{"compound": "BaPr2CuO5", "space_group": "P4/mbm", "system": "T/K = 300", "method": "DFT (r2SCAN)", "frequency below which heat is carried (50%) [cm-1]": 61, "frequency below which heat is carried (90%) [cm-1]": 252}
{"compound": "MgP4", "space_group": "P21/c", "system": "T/K = 600", "method": "DFT (r2SCAN)", "frequency below which heat is carried (50%) [cm-1]": 72, "frequency below which heat is carried (90%) [cm-1]": 216}
{"compound": "CaTi(BO3)2", "space_group": "R-3", "system": "at 300 K", "method": "DFT (r2SCAN)", "frequency below which heat is carried (50%) [cm-1]": 103, "frequency below which heat is carried (90%) [cm-1]": 237}
{"compound": "BaAg2O4", "space_group": "I41/a", "system": "T/K = 300", "method": "DFT (r2SCAN)", "frequency below which heat is carried (50%) [cm-1]": 48, "frequency below which heat is carried (90%) [cm-1]": 112}
{"compound": "tetragonal YOCl", "space_group": "P4/nmm", "system": "at 600 K", "method": "DFT (r2SCAN)", "frequency below which heat is carried (50%) [cm-1]": 106, "frequency below which heat is carried (90%) [cm-1]": 449}
{"compound": "Ca3Mo2O7", "space_group": "Cc", "system": "T/K = 600", "method": "r²SCAN+U", "frequency below which heat is carried (50%) [cm-1]": 71, "frequency below which heat is carried (90%) [cm-1]": 212}
{"compound": "RbCdAuS2", "space_group": "Pcca", "system": "T/K = 300", "method": "r²SCAN+rVV10", "frequency below which heat is carried (50%) [cm-1]": 25, "frequency below which heat is carried (90%) [cm-1]": 97}
{"compound": "MgFeIrO6", "space_group": "P-31c", "system": "T/K = 600", "method": "r²SCAN+U", "frequency below which heat is carried (50%) [cm-1]": 66, "frequency below which heat is carried (90%) [cm-1]": 238}
{"compound": "CsH3P2O6", "space_group": "P-1", "system": "T/K = 300", "method": "DFT (r2SCAN)", "frequency below which heat is carried (50%) [cm-1]": 35, "frequency below which heat is carried (90%) [cm-1]": 398}
{"compound": "Ca2AgCuF8", "space_group": "P-1", "system": "T/K = 300", "method": "DFT (r2SCAN)", "frequency below which heat is carried (50%) [cm-1]": 54, "frequency below which heat is carried (90%) [cm-1]": 206}
{"compound": "Zr2NiRuBi2", "space_group": "I-42d", "system": "T/K = 300", "method": "DFT (r2SCAN)", "frequency below which heat is carried (50%) [cm-1]": 56, "frequency below which heat is carried (90%) [cm-1]": 101}
{"compound": "CsRbVS3", "space_group": "C2/m", "system": "T/K = 300", "method": "r²SCAN+rVV10", "frequency below which heat is carried (50%) [cm-1]": 28, "frequency below which heat is carried (90%) [cm-1]": 63}
{"compound": "Y4GeTe4", "space_group": "C2/m", "system": "T/K = 300", "method": "r²SCAN+rVV10", "frequency below which heat is carried (50%) [cm-1]": 43, "frequency below which heat is carried (90%) [cm-1]": 107}
{"compound": "L12 VPd3", "system": "T/K = 600", "method": "DFT (r2SCAN)", "frequency below which heat is carried (50%) [cm-1]": 86, "frequency below which heat is carried (90%) [cm-1]": 156}
{"compound": "Al2TiO5", "space_group": "Cmc21", "system": "T/K = 300", "method": "DFT (r2SCAN)", "frequency below which heat is carried (50%) [cm-1]": 70, "frequency below which heat is carried (90%) [cm-1]": 312}
{"compound": "bilayer ruthenate Ca3Ru2O7", "system": "T/K = 300", "method": "DFT (r2SCAN)", "frequency below which heat is carried (50%) [cm-1]": 71, "frequency below which heat is carried (90%) [cm-1]": 195}
{"compound": "wurtz-stannite Ag2CdSiS4", "system": "T/K = 300", "method": "DFT (r2SCAN)", "frequency below which heat is carried (50%) [cm-1]": 22, "frequency below which heat is carried (90%) [cm-1]": 73}
{"compound": "AgIrF5", "space_group": "C2/c", "system": "at 300 K", "method": "DFT (r2SCAN)", "frequency below which heat is carried (50%) [cm-1]": 42, "frequency below which heat is carried (90%) [cm-1]": 393}
{"compound": "SrMn(SeO4)2", "space_group": "R-3", "system": "T/K = 300", "method": "r²SCAN+U", "frequency below which heat is carried (50%) [cm-1]": 52, "frequency below which heat is carried (90%) [cm-1]": 229}
{"compound": "YAgTe2", "space_group": "P3m1", "system": "at 300 K", "method": "r²SCAN+rVV10", "frequency below which heat is carried (50%) [cm-1]": 20, "frequency below which heat is carried (90%) [cm-1]": 79}
{"compound": "MoCr2Si6", "space_group": "C222", "system": "T/K = 300", "method": "DFT (r2SCAN)", "frequency below which heat is carried (50%) [cm-1]": 135, "frequency below which heat is carried (90%) [cm-1]": 277}
{"compound": "MnSbS2Br", "space_group": "C2/m", "system": "at 300 K", "method": "r²SCAN+rVV10", "frequency below which heat is carried (50%) [cm-1]": 39, "frequency below which heat is carried (90%) [cm-1]": 117}
{"compound": "Co5MnSe8", "space_group": "F-43m", "system": "at 600 K", "method": "DFT (r2SCAN)", "frequency below which heat is carried (50%) [cm-1]": 56, "frequency below which heat is carried (90%) [cm-1]": 134}
{"compound": "hexagonal perovskite RbMgH3", "space_group": "P63/mmc", "system": "at 300 K", "method": "DFT (r2SCAN)", "frequency below which heat is carried (50%) [cm-1]": 50, "frequency below which heat is carried (90%) [cm-1]": 82}
{"compound": "CaNbO3", "space_group": "Pnma", "system": "T/K = 300", "method": "DFT (r2SCAN)", "frequency below which heat is carried (50%) [cm-1]": 87, "frequency below which heat is carried (90%) [cm-1]": 257}
{"compound": "Al5As3S3", "space_group": "Pmm2", "system": "T/K = 300", "method": "DFT (r2SCAN)", "frequency below which heat is carried (50%) [cm-1]": 56, "frequency below which heat is carried (90%) [cm-1]": 121}
{"compound": "CaSnRuO6", "space_group": "P-31c", "system": "T/K = 300", "method": "DFT (r2SCAN)", "frequency below which heat is carried (50%) [cm-1]": 56, "frequency below which heat is carried (90%) [cm-1]": 143}
{"compound": "Ca2HfZrO6", "space_group": "P21/c", "system": "T/K = 300", "method": "DFT (r2SCAN)", "frequency below which heat is carried (50%) [cm-1]": 64, "frequency below which heat is carried (90%) [cm-1]": 256}
{"compound": "Ta4Ir5Sb5", "space_group": "I-4", "system": "T/K = 600", "method": "DFT (r2SCAN)", "frequency below which heat is carried (50%) [cm-1]": 49, "frequency below which heat is carried (90%) [cm-1]": 110}
{"compound": "Ba2ScSbO6", "space_group": "Fm-3m", "system": "at 600 K", "method": "DFT (r2SCAN)", "frequency below which heat is carried (50%) [cm-1]": 70, "frequency below which heat is carried (90%) [cm-1]": 268}
{"compound": "NaSnP", "space_group": "P63mc", "system": "at 600 K", "method": "r²SCAN+rVV10", "frequency below which heat is carried (50%) [cm-1]": 60, "frequency below which heat is carried (90%) [cm-1]": 87}
{"compound": "BiRh3O6", "space_group": "Cmmm", "system": "T/K = 300", "method": "DFT (r2SCAN)", "frequency below which heat is carried (50%) [cm-1]": 57, "frequency below which heat is carried (90%) [cm-1]": 221}